crystal	space group	theory	remark	result
SrRhO6Cl	P312, #149	r2SCAN	doubtful: two programs disagree under PBEsol	energy of formation -0.78 eV per atom
AuZnSb	F-43m	r2SCAN	-	states at Fermi level with spin-orbit coupling 0.25 per eV per atom